Simulation summary

MgCd4Te5 (I-4m2) by r2SCAN+rVV10 -> net moment per formula unit 0.00 μB
Na3Co3Ge4O14 (Cm) by r²SCAN -> net moment per formula unit 0.00 μB
Cu4HfO4 (P21/c) by r²SCAN -> net moment per formula unit 0.00 μB
LaCu3O6 (Cccm) by r²SCAN -> net moment per formula unit 0.00 μB
Na8Si7O18 (R-3m) by r²SCAN -> net moment per formula unit 0.00 μB
BaZnGe2Se6 (P1) by HSEsol -> net moment per formula unit 0.00 μB
WCo3 (P-6m2) by MVS (remark: other calculations of this phase find no net moment) -> net moment per formula unit 4.82 μB
CaMg2PdAg2 (P-3m1) by GGA-PBEsol -> net moment per formula unit 0.00 μB
Ba3Mn2S6 (I4/mmm) by HSE06 (remark: other calculations of this phase find no net moment) -> net moment per formula unit 8.30 μB
VO2 (P4/mnc) by r2SCAN+U -> net moment per formula unit 0.00 μB
KIO3 (Cm) by r²SCAN -> net moment per formula unit 0.00 μB
YVO4 (yttrium orthovanadate) (I41/amd) by r²SCAN -> net moment per formula unit 0.00 μB